First-principles data

| Crystal | Symmetry | Theory | Refractive index at 589 nm for light polarized nearly perpendicular to the ab plane | b-axis refractive index at 589 nm | Principal refractive index at 589 nm (3° from a) |
|---|---|---|---|---|---|
| AlSe | C2/m | r2SCAN+rVV10 shifted to the HSE06 gap | 2.47 | 2.59 | 2.62 |